compound, space group, case, functional, remark, ε(0), measured
ClN3Pb, "P21/m, no. 11", -, r2SCAN, -, 42.4, -
rubidium indium molybdate, "P-3m1, no. 164", -, r2SCAN, has imaginary modes, 6.2, -
rock-salt magnesium selenide, "Fm-3m, no. 225", +3.6% uniaxial strain parallel to [001], r2SCAN+D3(BJ), -, 20.7, -
CuAu-ordered copper indium ditelluride, "P-4m2, no. 115", -, r2SCAN and r2SCAN+rVV10, -, 14.1, "CuInTe2 (I-42d): static permittivity = 12.9 (along c, 300 K, infrared reflectivity)"